Calculated properties

Crystal; Space group; Method; Result
TiNb5; P-6m2; DFT (LDA); "volume of the unit cell (6 atoms) 103.1 Å³; volume per atom 17.18 Å³"
SiGe; R3; Tersoff (force field); volume of the unit cell (hexagonal axes, 24 atoms) 470.1 Å³